Computed values

CuHf₂W in P4/mmm by DFT-r2SCAN -> unit cell volume 70.46 Å³, number of atoms in the cell 4
GeS₂Sr in Pm by MS1 -> conventional cell volume 96.09 Å³, number of atoms in the cell 4
InNTi₃ in Pm-3m by DFT-PBEsol -> unit cell volume 71.45 Å³, number of atoms in the cell 5
zinc-blende CdSe in F-43m by r²SCAN+rVV10 -> volume of the conventional unit cell 227.1 Å³, number of atoms in the cell 8